Calculated properties

crystal; space group; method; me* [m₀]
Tl2HgGeTe4; I-42m, no. 121; r²SCAN+rVV10; 0.16
Sn2SiS4; Cm, no. 8; r²SCAN+rVV10; 0.49
SrB2S4; Cccm; TASK; 0.62
antiperovskite Na3OI; -; r²SCAN; 0.30